Compound; Symmetry; System; Theory; Remark; Result
Nb₅Ge₂As; I4/mcm; -; r2SCAN meta-GGA; -; "stiffness coefficient c11 354 GPa; stiffness coefficient c12 107 GPa; stiffness coefficient c13 131 GPa; stiffness coefficient c33 301 GPa; stiffness coefficient c44 108 GPa; stiffness coefficient c66 102 GPa"
Cu₃Se₂; R32; -; r2SCAN meta-GGA; -; "copper site moment 0.10 μ_B; selenium site moment 0.09 μ_B"
GaMoO4F; P4/nmm; -; r2SCAN meta-GGA; -; "⟨q_Bader⟩(Ga) 2.16 e; ⟨q_Bader⟩(Mo) 2.81 e; ⟨q_Bader⟩(O) -1.04 e; ⟨q_Bader⟩(F) -0.79 e"
MgZn5S3Se3; P3m1; -; MS2; doubtful: it includes the strain energy of another functional's geometry; heat of formation -0.8 eV/atom
Zn₃BeS₄; I-42m; -; r2SCAN meta-GGA; -; "upper limit of the phonon spectrum 551 cm⁻¹; highest zone-centre LO frequency 551 cm⁻¹; ⟨ω_ph⟩ 258 cm⁻¹; Debye temperature from the mean phonon frequency 495 K; largest gap in the phonon spectrum 138 cm⁻¹; vibrational zero-point energy 48.0 meV atom⁻¹"
Sr₂AlSbO₅; P2₁/c; -; r2SCAN meta-GGA; -; heat of formation -2.7 eV/atom
AgMn2SnCl8; P2/m; -; r²SCAN+U; -; total magnetic moment per atom 0.8 μB per atom
ordered Sc₀.₅Al₀.₅N; R3m; (0001) plane strained biaxially by +2%; PET-OMAD-S (machine-learned potential); -; "lowest zone-center optical phonon frequency (negative if imaginary) 178.3 cm⁻¹; isotropic average of the lattice thermal conductivity tensor at 300 K 65.63 W/m-K; lattice contribution to the thermal conductivity normal to the c axis at 300 K 74.15 W/m-K; κ_L,c(300 K) 48.59 W/m-K; isotopically pure lattice thermal conductivity κ_pure at 300 K, averaged over x, y and z 65.68 W/m-K"
CeCu₂Sn₂; P4/nmm; -; r2SCAN meta-GGA; -; absolute local spin moment on Ce including SOC 1.03 μ_B
In₂Ti₂O₇; C2/m; titanium vacancy defect; r²SCAN with HSE06 band edges; further charges may be stable; "ZPL position for hole capture by a center of charge -1 2.47 eV; lattice reorganization energy λ (h⁺ capture, initial q = -1) 1.63 eV; E_em (radiative h⁺ capture, initial charge -1) 0.84 eV; full width at half maximum of the emission band at 300 K for hole capture at charge -1 0.74 eV"
CaLa4Y3S8; R-3m; -; r2SCAN meta-GGA; -; "ε_1 at 633 nm -2.8; imaginary part of the relative permittivity at 633 nm 2.1"
P63/mmc Sr(10-10) on P42/mnm GeO2(100); -; -; r²SCAN+rVV10; -; "minimum atom–atom distance between film and substrate 2.33 Å; dipole potential step across the interface -2.89 eV"
LaPtGe; P-6m2; -; r2SCAN meta-GGA; -; "La-site V_zz -7.97 ×10²¹ V/m²; η_Q(La) 0.00; magnitude of C_Q(La) 39.7 MHz; maximum lanthanum nuclear quadrupole resonance (NQR) frequency 8.51 MHz; η_Q(Ge) 0.00"
CuZnF4; C2/c; (110) surface, ending in F over half a plane of Cu and F, from the bulk band edges; HSE06 hybrid DFT; -; surface ionization potential 9.3 eV
La₃Ge₄Si₂; C2/m; -; r2SCAN meta-GGA; elastically unstable; "stiffness coefficient c11 129 GPa; stiffness coefficient c12 57.2 GPa; stiffness coefficient c13 30.4 GPa; stiffness coefficient c22 86.7 GPa; stiffness coefficient c23 71.6 GPa; stiffness coefficient c33 115 GPa"
Zn₂In₂O₅; R3m; -; r2SCAN meta-GGA; signs depend on the cell's orientation; "Pockels coefficient r33 1.52 pm/V; Pockels coefficient r22 -0.56 pm/V; Pockels coefficient r13 0.50 pm/V; Pockels coefficient r51 0.00 pm/V"